According to r2SCAN meta-GGA, LiIr3O8 [C2/m, no. 12] has a ρ of 9.42 g/cm^3, a cohesive energy of 4.83 eV/atom and a DOS(E_F) of 0.406 per eV per atom.
At the r2SCAN meta-GGA level, BaPtRuO6 [P312, no. 149] (at a temperature of 600 K) shows a frequency below which phonons contribute 50% of κ_L in 100 nm grains of 66 cm⁻¹ and a frequency below which phonons contribute 90% of κ_L in 100 nm grains of 196 cm⁻¹.